| Compound | Symmetry | Method | Result |
|---|---|---|---|
| Hf$_2$TaTe$_2$ | I4/mmm | r²SCAN+rVV10 | cell volume 238.0 Å³; number of atoms in the cell 10; volume per atom 23.80 Å³ |
| Zr$_4$V$_8$W$_4$C$_5$N$_3$ | Fmm2 | r2SCAN | unit cell volume 1168 Å³; number of formula units Z 4 |
| ZnIn$_2$SiO$_6$ | R$\bar{3}$ | PBE | volume of the conventional unit cell (hexagonal axes) 324.7 Å³; number of atoms in the cell 30 |
| NdSeF | P4/nmm | PET-OMat-S (machine-learned potential) | cell volume V 118.6 Å³; number of atoms in the cell 6 |
| AlInSb$_2$ | P$\bar{4}$m2 | LDA | unit cell volume (4 atoms) 124.4 Å³; volume per atom 31.10 Å³ |
| Sc$_2$Te$_2$S | C2/m | r²SCAN+rVV10 | volume of the unit cell (40 atoms) 1100 Å³ |
| Ta$_3$WS$_6$ | R3 | PBEsol | unit cell volume (hexagonal axes) 513.4 Å³; number of atoms in the cell 30 |
| chalcopyrite AgAlS2 | I-42d | r2SCAN | cell volume V 338.6 Å³; number of atoms in the cell 16; volume per atom 21.17 Å³ |
| Tm$_2$Ta$_3$Si$_4$ | P2$_1$/c | r2SCAN | unit cell volume (18 atoms) 312.5 Å³ |
| Y$_3$Ag$_2$Au | P$\bar{3}$m1 | r2SCAN | conventional cell volume (Z = 1) 140.9 Å³ |
| Li$_2$HgTe$_2$ | I$\bar{4}$2d | r²SCAN+rVV10 | unit-cell volume 568.4 Å³; number of atoms in the cell 20 |
| Li3Ni2ZnAs3 | Amm2 | r²SCAN+rVV10 | cell volume V 257.2 Å³; number of atoms in the cell 18 |
| Rh$_2$Al$_2$Sn | P$\bar{3}$m1 | r²SCAN+SOC | volume of the conventional unit cell (Z = 1) 83.62 Å³ |
| NiAl$_2$ | I4/mmm | PBE | unit cell volume (Z = 2) 81.23 Å³ |
| hexagonal La2O2S | P-3m1 | PBE+D3 | volume of the unit cell 97.35 Å³; number of atoms in the cell 5; volume per atom 19.47 Å³ |
| fluorite-type ScH2 | Fm-3m | PBE | unit cell volume 108.0 Å³; number of atoms in the cell 12 |
| SrGa2Te4 | Cccm | PET-OMat-S (machine-learned potential) | cell volume 961.1 Å³; number of atoms in the cell 28 |
| TiZrO4 | I-4m2 | PBEsol | unit-cell volume 152.9 Å³; number of atoms in the cell 12 |
| SnSSe | P3m1 | PBE+D3(BJ) | unit cell volume (6 atoms) 144.6 Å³; volume per atom 24.10 Å³ |
| CaSe$_2$ | C2/c | AM05 | cell volume (Z = 4) 303.8 Å³; volume per atom 25.32 Å³ |
| CaPt$_3$Al$_5$ | Pnma | r2SCAN | volume of the unit cell (36 atoms) 619.2 Å³ |
| Sc$_3$Y$_2$Ga$_2$N$_7$ | R3m | SevenNet-l3i5 (machine-learned potential) | unit cell volume (hexagonal axes) 504.2 Å³; number of atoms in the cell 42 |
| GeSe2 | P41212 | AM05 | unit cell volume (12 atoms) 333.7 Å³ |
| pyrite-type PtSb$_2$ | Pa$\bar{3}$ | r²SCAN+rVV10 | conventional cell volume (12 atoms) 271.8 Å³; volume per atom 22.65 Å³ |
| Sr3Rh2Sb2 | Pbcm | r2SCAN | unit-cell volume (28 atoms) 746.8 Å³ |
| LaZn$_2$Al$_2$ | I4/mmm | PBEsol | volume of the conventional unit cell (10 atoms) 192.9 Å³ |
| GeScInTe4 | R3m | LDA | unit cell volume (hexagonal axes) 592.0 Å³; number of formula units Z 3 |
| TaV$_2$Ge$_6$ | C222 | PBEsol | unit cell volume 266.5 Å³; number of formula units Z 2 |
| PbSe2 | Pbcn | rSCAN | unit-cell volume (Z = 4) 374.5 Å³ |
| InP$_3$O$_9$ | Cc | r²SCAN+rVV10 | unit cell volume 673.9 Å³; number of atoms in the cell 52; volume per atom 12.96 Å³ |
| AuSn | P6/mmm | r2SCAN | cell volume V (Z = 3) 145.8 Å³ |
| Fe2ON | Cm | r²SCAN+rVV10 | cell volume (Z = 2) 89.28 Å³; volume per atom 11.16 Å³ |